Calculations on N replacing O (N(O)) in O3SeSr in P21/m (reduced coordinates (0.83, 0.25, 0.89), position 2e) with r2SCAN with HSE06 band edges yield a photoluminescence linewidth at 300 K for recombination of a conduction-band electron with the defect in charge state 0 of 0.59 eV. With DFT (r2SCAN), we obtain for ScCu2 in I4/mmm a mean Sc on-site force constant of 141 N/m and a mean Cu on-site force constant of 73 N/m. With DFT (r2SCAN), we obtain for AuRhTa6 in Pm-3 an elastic stiffness constant C11 of 443 GPa, an elastic stiffness constant C12 of 119 GPa and an elastic stiffness constant C44 of 77.0 GPa. With r2SCAN+rVV10, we obtain for Cr2AlC(0001) on a SnF4(001) substrate a minimum interfacial distance of 1.69 Å and an interface dipole barrier of -2.50 eV. With HSE06+D3(BJ), we obtain for rocksalt CdO a theoretical bandgap energy of 0.89 eV. As measured, CdO (Fm-3m) has an optical gap of 2.5 eV (direct). Calculations on Y4CoCr3O12 in P-1 with r2SCAN+U yield an electric field gradient V_zz at Co of -2.53 ×10²¹ V/m², a (V_xx − V_yy)/V_zz at the Co site of 0.84, a Co quadrupolar coupling magnitude of 25.7 MHz and a highest Co NQR frequency of 5.08 MHz. With DFT (r2SCAN), we obtain for Co3Cu3S8 in R-3m a shear modulus of 43.4 GPa, a modulus of elasticity in tension of 116 GPa, a Poisson's ratio σ of 0.33, a crystal density of 4.82 g/cm3, a bulk modulus (K) of 115 GPa and a Ranganathan–Ostoja-Starzewski anisotropy index of 0.03. With ωB97X, we obtain for Se replacing O (Se(O)) in Ba2LaO6Ru in R-3 (1 in every 18 substituted) (remark: not the ground state) a theoretical max. energy gap near E_F of 6.078 eV, a theoretical electronic gap between occupied and empty levels of 6.078 eV, a total magnetic moment per cell of 9 μB and a largest local magnetic moment (spin contribution) of 2.267 μB. Calculations on Tl(0001) in contact with thortveitite-structured Y2Si2O7(111) with r2SCAN+rVV10 with HSE06 band edges yield an E_c − E_F at the interface of 2.20 eV. With DFT (r2SCAN), we obtain for CoVZr in Imma a mean net atomic charge of Zr from Bader analysis of 1.28 e, a mean net atomic charge of V from Bader analysis of 0.14 e and a mean net atomic charge of Co from Bader analysis of -1.42 e. Calculations on C4H12FeN10S4 in P-1 with r2SCAN+rVV10 yield an energy above the convex hull of 222 meV per atom, a cohesive energy E_c of 4.06 eV atom⁻¹ and a crystal density of 1.94 g/cm3. Calculations on D03 AlCu3 (uniaxially strained by +1.5% along [111], zero transverse strain) with r2SCAN+D3(BJ) yield a density of states N(E) averaged over approximately E_F ± 0.2 eV of 0.254 states/eV per atom, a mean magnitude of the group velocity on the Fermi surface of 12.22 10⁵ m/s, an E_strain of 2.586 meV per atom and a σ (uniaxial, tension positive) of 4.665 GPa.